First-principles data

formula	space group	case	theory	remark	result
KLi2AsBr6	R-3	-	r²SCAN+rVV10 shifted to the HSE06 gap	-	onset of direct absorption at 1 per μm 4.08 eV; calculated onset above band gap 0.10 eV; onset of direct absorption at 10 per μm 4.08 eV; direct absorption at 589 nm 0.00 per μm; efficiency of an ideal solar cell 0.5 μm thick by direct absorption 0.0 %
CSe<sub>2</sub>	Pbcn	at 2 GPa	SOGGA11-X	doubtful: it includes the strain energy of another functional's geometry	enthalpy relative to the P42/mnm structure -13.52 meV/atom
Zr<sub>2</sub>W<sub>2</sub>C<sub>3</sub>	C2/m	-	r2SCAN	-	plasma frequency 4.20 eV; rms Fermi velocity 4.83 ×10⁵ m/s; resistivity times mean free path 14.4 ×10⁻¹⁶ Ω m²; lowest plasma frequency 3.83 eV; highest plasma frequency 4.65 eV; resistivity times mean free path along best axis 12.2 ×10⁻¹⁶ Ω m²
Mn<sub>3</sub>Sn	P6<sub>3</sub>/mmc	-	rev-vdW-DF2	-	formation energy 0.10 eV per atom
FrZn<sub>4</sub>P<sub>3</sub>	P4/mmm	-	r2SCAN	-	energy above hull 0.0 meV/atom; density 5.48 g/cm³; formation energy with spin-orbit coupling -0.399 eV/atom
Ba<sub>3</sub>IrO<sub>6</sub>	C2/m	+1.2% biaxial strain in the (010) plane	PBEsol	doubtful: two programs disagree under PBEsol	net magnetic moment 0.30 μB per atom
GdIn<sub>3</sub>S<sub>6</sub>	P2<sub>1</sub>/m	-	r2SCAN	-	electrons per atom (filled shells, Gd 5d) 1.8; electrons per atom (filled shells, Gd 4f) 7.1; band centre from the valence band top (filled shells, Gd 4f) -4.56 eV; electrons per atom (filled shells, In 5s) 0.9; band centre from the valence band top (filled shells, In 5s) -6.05 eV; electrons per atom (filled shells, In 5p) 1.5
VSe<sub>2</sub>	P-6m2	2D sheet, 1 layer	PBEsol+DMFT	-	largest lasting moment of a d shell in the paramagnet 0.618 μB; largest instantaneous moment of a d shell 1.866 μB; mass enhancement of the quasiparticles 1.658